Calculated properties

## TiRu2P2 (No. 139)
PET-MAD-S 1.6 (machine-learned potential) results
elastic constant C44: 64.28 GPa
Poisson's ratio (Hill average): 0.298
longitudinal speed of sound in a polycrystal: 6.612 km/s
transverse speed of sound in a polycrystal: 3.546 km/s
elastic Debye temperature: 488.0 K

## Cr4PdGaS8 (No. 216)
PBEsol results
elastic constant C44: 30.79 GPa
largest spin moment on one atom: 2.598 μB
Poisson's ratio (Hill average): 0.432

## TiWMn4 (No. 164)
SevenNet-0 (machine-learned potential) results
elastic constant C44: 36.86 GPa
Poisson's ratio (Hill average): 0.413
longitudinal speed of sound in a polycrystal: 5.559 km/s
transverse speed of sound in a polycrystal: 2.141 km/s
elastic Debye temperature: 311.0 K

## V3W5 (No. 123)
MACE-MPA-0 (machine-learned potential) results
elastic constant C44: 76.98 GPa
Poisson's ratio (Hill average): 0.356
longitudinal speed of sound in a polycrystal: 5.463 km/s
transverse speed of sound in a polycrystal: 2.580 km/s
elastic Debye temperature: 349.4 K

## KScIn2Br6 (No. 146)
PET-OMat-S (machine-learned potential) results
elastic constant C44: 5.22 GPa
Poisson's ratio (Hill average): 0.379
longitudinal speed of sound in a polycrystal: 2.138 km/s
transverse speed of sound in a polycrystal: 0.944 km/s
elastic Debye temperature: 94.50 K

## Rb2SCl4 (No. 139)
MACE-MPA-0+D3(BJ) (machine-learned potential) results
elastic constant C44: 6.82 GPa
Poisson's ratio (Hill average): 0.255
longitudinal speed of sound in a polycrystal: 3.264 km/s
transverse speed of sound in a polycrystal: 1.873 km/s
elastic Debye temperature: 193.0 K

## Ga5P4As (I-4m2)
PET-OMAD-S+D3(BJ) (machine-learned potential) results
elastic constant C44: 58.81 GPa
Poisson's ratio (Hill average): 0.270
Vickers hardness (empirical estimate): 6.688 GPa
longitudinal speed of sound in a polycrystal: 5.561 km/s
transverse speed of sound in a polycrystal: 3.123 km/s
elastic Debye temperature: 381.1 K

## AgHg2BSe4 (No. 82)
MACE-MPA-0 (machine-learned potential) results
elastic constant C44: 18.05 GPa
Poisson's ratio (Hill average): 0.384
longitudinal speed of sound in a polycrystal: 3.144 km/s
transverse speed of sound in a polycrystal: 1.364 km/s
elastic Debye temperature: 156.7 K

## Ga2Al4N5As (No. 156)
PET-OMat-S (machine-learned potential) results
elastic constant C44: 57.20 GPa
Poisson's ratio (Hill average): 0.314
longitudinal speed of sound in a polycrystal: 7.152 km/s
transverse speed of sound in a polycrystal: 3.723 km/s
elastic Debye temperature: 535.1 K

## TaRu3 (I4/mmm), on the lattice of TaAl3
MACE-MPA-0 (machine-learned potential) results
elastic constant C44: 105.9 GPa
Poisson's ratio (Hill average): 0.341
longitudinal speed of sound in a polycrystal: 4.920 km/s
transverse speed of sound in a polycrystal: 2.416 km/s
elastic Debye temperature: 325.4 K

## CsAgC2 (P4/mmm)
SevenNet-l3i5 (machine-learned potential) results
elastic constant C44: 3.64 GPa
Poisson's ratio (Hill average): 0.287

## VMoSi2C4 (No. 156)
PET-OMat-S (machine-learned potential) results
elastic constant C44: 57.18 GPa
Poisson's ratio (Hill average): 0.319
longitudinal speed of sound in a polycrystal: 8.244 km/s
transverse speed of sound in a polycrystal: 4.252 km/s
elastic Debye temperature: 631.7 K

## Ti2Ru3Ga (No. 123)
MACE-MPA-0 (machine-learned potential) results
elastic constant C44: 97.80 GPa
Poisson's ratio (Hill average): 0.282
longitudinal speed of sound in a polycrystal: 6.392 km/s
transverse speed of sound in a polycrystal: 3.519 km/s
elastic Debye temperature: 481.0 K

## YTi2Ru3 (No. 123)
MACE-MPA-0 (machine-learned potential) results
elastic constant C44: 46.32 GPa
Poisson's ratio (Hill average): 0.319
longitudinal speed of sound in a polycrystal: 5.546 km/s
transverse speed of sound in a polycrystal: 2.858 km/s
elastic Debye temperature: 375.4 K

## Sr2AuSb (No. 123)
PET-OMat-S (machine-learned potential) results
elastic constant C44: 17.46 GPa
Poisson's ratio (Hill average): 0.264
longitudinal speed of sound in a polycrystal: 3.080 km/s
transverse speed of sound in a polycrystal: 1.745 km/s
elastic Debye temperature: 183.6 K

## Ti7Ru (No. 139)
MACE-MPA-0 (machine-learned potential) results
elastic constant C44: 23.36 GPa
Poisson's ratio (Hill average): 0.402
longitudinal speed of sound in a polycrystal: 5.456 km/s
transverse speed of sound in a polycrystal: 2.211 km/s
elastic Debye temperature: 293.7 K